Simulation summary

Bi1 N1 Ni3 (Cmcm) was studied in r2SCAN+rVV10, where its unit-cell volume (20 atoms) equals 296.4 Å³ and its volume per atom equals 14.82 Å³. Within r2SCAN+rVV10, Ge2 Pb1 Si2 (Cm) is found to have a unit cell volume (20 atoms) of 487.3 Å³ and a volume per atom of 24.36 Å³. cristobalite-type BAsO4 (I-4) was studied in PBE+D3, where its cell volume V equals 139.3 Å³, its number of formula units Z equals 2 and its volume per atom equals 11.61 Å³. chalcopyrite CuInSe2 (I-42d) was studied in B3LYP, where its unit-cell volume (16 atoms) equals 419.2 Å³ and its volume per atom equals 26.20 Å³. Within MACE-MPA-0 (machine-learned potential), Br3 Cd3 Sb1 (Pm) is found to have a conventional cell volume of 276.1 Å³ and a number of formula units Z of 1. Ge1 Pt3 Si2 Zr3 (Imm2) was studied in r2SCAN meta-GGA, where its unit cell volume (18 atoms) equals 345.1 Å³. PbSnTe2 (R-3m) was studied in r2SCAN meta-GGA, where its volume of the conventional unit cell (hexagonal axes) equals 404.3 Å³ and its number of atoms in the cell equals 12. Ir3 Sn2 Ti2 (R3m) was studied in r2SCAN meta-GGA, where its unit cell volume (hexagonal axes, Z = 3) equals 364.4 Å³.